Ga4AlSb4As (space group Imm2, no. 44) by rMS-RPBEl -> mean atomic volume 28.4 Å³/atom
LiCuF4 (space group C2/m, no. 12) by DFT-r2SCAN -> mean atomic volume 10.7 Å³/atom